First-principles data

CaCo2Ge2 (I4/mmm) by PBEsol+DMFT → electronic specific heat coefficient 6.265 mJ/(mol K²)
CaFeNiAs2, (100) thin film, with a thickness of about 8 Å by PBEsol+DMFT (remark: not the ground state) → electronic specific heat coefficient 30.870 mJ/(mol K²)
(11-20) V4N2PAs surface (P-6m2), film thickness 4.5 Å by PBEsol+DMFT → electronic specific heat coefficient 29.904 mJ/(mol K²)
Mo5Sn (Cmmm) by PBEsol+DMFT → electronic specific heat coefficient 15.450 mJ/(mol K²)